| Formula | Symmetry | Theory | Result |
|---|---|---|---|
| RaPaO2N | P4/mmm | r2SCAN | energy above the hull (EAH) 0.0 meV per atom; cohesive energy 6.57 eV per atom; density ρ 9.43 g/cm^3; energy of formation including the spin-orbit interaction -2.926 eV per atom |
| GdAl | Cmcm | r2SCAN | minimum Al–Al interatomic distance 2.69 Å; Gd–Al nearest-neighbor distance 3.09 Å |